DFT (r2SCAN) predicts that Au1 Pd8 Se2 [Cm] has a Fermi-level density of states of 0.61 per eV per atom.
hybrid DFT (HSE06) predicts that Cd1 Fe1 Np1 O6 [P4$_{2}$nm] has a computed lowest direct bandgap of 2.41 eV and a computed SOC-corrected band gap of 2.18 eV.
DFT (r2SCAN) predicts that Ir1 Rh1 Ta6 [Pm$\bar{3}$] has a critical temperature T$_{c}$ (Coulomb pseudopotential μ* = 0.10) of 0.00 K and a critical temperature T$_{c}$ (Coulomb pseudopotential μ* = 0.16) of 0.00 K.
DFT (r2SCAN) predicts that TiRh2P12 [C2/c] has a formation enthalpy of -0.51 eV/atom.